Calculated properties

At the PBEsol+DMFT level, Ru₂PtAl₃ (space group No. 123) shows a largest paramagnetic-state d-shell local moment at long times of 0.034 μB, a largest instantaneous d-shell moment m_inst of 1.357 μB and a quasiparticle mass enhancement 1/Z of 1.097. According to PBEsol+DMFT, Ca2SrCuO4 (space group Cmmm) (on the lattice of Ca2CdCuO4) has a largest paramagnetic-state d-shell local moment at long times of 0.157 μB, a largest instantaneous d-shell moment m_inst of 0.754 μB and a quasiparticle mass enhancement 1/Z of 1.501. At the PBEsol+DMFT level, CoPt₃Al₄ (space group No. 146) shows a largest paramagnetic-state d-shell local moment at long times of 0.530 μB, a largest instantaneous d-shell moment m_inst of 1.414 μB and a quasiparticle mass enhancement 1/Z of 1.483. According to PBEsol+DMFT, the SrMn₂F₆ (10-11) surface (space group No. 162) (7.0 Å thin film) has a largest paramagnetic-state d-shell local moment at long times of 4.919 μB and a largest instantaneous d-shell moment m_inst of 4.927 μB. According to PBEsol+DMFT, Cd₂InVAs₄ (space group No. 82) ((001) in-plane biaxial strain of +1.5%, no out-of-plane cell relaxation) has a largest paramagnetic-state d-shell local moment at long times of 0.095 μB, a largest instantaneous d-shell moment m_inst of 1.822 μB and a quasiparticle mass enhancement 1/Z of 1.113. According to PBEsol+DMFT, Ni₅SbTe₂ (space group No. 139) (P = 8 GPa) has a largest paramagnetic-state d-shell local moment at long times of 0.077 μB, a largest instantaneous d-shell moment m_inst of 0.968 μB and a quasiparticle mass enhancement 1/Z of 1.334. According to PBEsol+DMFT, a neutral Li interstitial defect in Ba₃Mn₂WO₉ (space group No. 164) (30 atoms/cell) has a largest paramagnetic-state d-shell local moment at long times of 4.538 μB and a largest instantaneous d-shell moment m_inst of 4.593 μB. At the PBEsol+DMFT level, a C-for-O substitution in rock-salt nickel oxide (1 of 16 replaced) (remark: not the ground state) shows a largest paramagnetic-state d-shell local moment at long times of 1.885 μB and a largest instantaneous d-shell moment m_inst of 1.914 μB. At the PBEsol+DMFT level, a neutral Sr vacancy (site 1 of 2) in Sr3VN3 (space group Cmcm) (28-atom cell) shows a largest paramagnetic-state d-shell local moment at long times of 0.526 μB and a largest instantaneous d-shell moment m_inst of 1.655 μB. At the PBEsol+DMFT level, YNi (space group No. 63) shows a largest paramagnetic-state d-shell local moment at long times of 0.042 μB, a largest instantaneous d-shell moment m_inst of 0.996 μB and a quasiparticle mass enhancement 1/Z of 1.118. According to PBEsol+DMFT, rhodium (space group No. 166) has a largest paramagnetic-state d-shell local moment at long times of 0.144 μB, a largest instantaneous d-shell moment m_inst of 1.330 μB and a quasiparticle mass enhancement 1/Z of 1.238. At the PBEsol+DMFT level, a Co-for-Mg substitution in ilmenite-type magnesium metagermanate (space group No. 148) (1 of 8 replaced) shows a largest paramagnetic-state d-shell local moment at long times of 2.875 μB and a largest instantaneous d-shell moment m_inst of 2.898 μB. At the PBEsol+DMFT level, the rhombohedral trinickel diselenide (10-10) surface (space group No. 155) (5.1 Å thin film) shows a largest paramagnetic-state d-shell local moment at long times of 0.277 μB, a largest instantaneous d-shell moment m_inst of 1.046 μB and a quasiparticle mass enhancement 1/Z of 1.865. According to PBEsol+DMFT, MnHfF6 (space group P-1) has a largest paramagnetic-state d-shell local moment at long times of 4.913 μB and a largest instantaneous d-shell moment m_inst of 4.921 μB. According to PBEsol+DMFT, a neutral vanadium antisite on the Ta site in TaVPt₆ (space group No. 123) (32 atoms/cell) has a largest paramagnetic-state d-shell local moment at long times of 2.016 μB and a largest instantaneous d-shell moment m_inst of 2.529 μB. At the PBEsol+DMFT level, Fe₅Ge₂ (space group No. 72) (-2% equibiaxial strain in (001)) shows a largest paramagnetic-state d-shell local moment at long times of 2.038 μB and a largest instantaneous d-shell moment m_inst of 2.431 μB.